Simulation summary

KZn13 intermetallic (space group Fm-3c, cubic) was studied in DFT (r2SCAN), where its bare intraband plasma frequency ħω_p equals 3.60 eV, its lowest plasmon energy equals 11.07 eV, its LSPR quality factor −ε′/ε″ (λ = 633 nm) equals 0.46, its solar absorptance at zero transmittance equals 30 %, its daylight transmission at 10 nm thickness equals 12 % and its average interband ε₂ between 800 and 2500 nm equals 63. Mg8CuZn4 (space group I4/m) was studied in DFT (r2SCAN), where its bare intraband plasma frequency ħω_p equals 6.54 eV, its lowest bare plasma energy over all polarisations equals 6.47 eV, its lowest plasmon energy equals 11.55 eV, its LSPR quality factor −ε′/ε″ (λ = 633 nm) equals 2.7, its solar absorptance at zero transmittance equals 12 % and its daylight transmission at 10 nm thickness equals 21 %.